crystal; space group; system; method; theoretical bandgap [eV]
C₄H₆BF₄LiO₂; P2₁2₁2₁, No. 19; -; r²SCAN+rVV10; 6.11
Sc₃Ti₄Ge₂N₁₀; P1̄, No. 2; -; r²SCAN; 0.00
FePt₆Cu; P4/mmm, No. 123; -; PBEsol; 0.00
NiCo₆Ge; P6̄m2, No. 187; -0.75% biaxial strain parallel to (0001); HSE06; 0.00
PtAg₂Au₂; Cm, No. 8; lattice parameters set to PtCd₂Ag₂ values; HSE06; 0.00
KYNiCl6; P312; -; r²SCANh; 4.18
Zr₃SnO₈; P4̄3m, No. 215; -; HSE06; 5.78
p-chloranil (C₆Cl₄O₂); -; +1.5% biaxial (001) strain at constant perpendicular cell length; HSE06+D3; 2.61
RbLiTiO3; Cmcm; -; HSE06; 5.13
Sr₂MgSn; Fm3̄m, No. 225; -; HSE06; 0.00
BaPuO₄(OH)·H₂O; P1̄, No. 2; -; HSE06; 3.60
Pb₃Bi(PO₄)₃; Cc, No. 9; -; r²SCAN, corrected for spin-orbit coupling; 3.43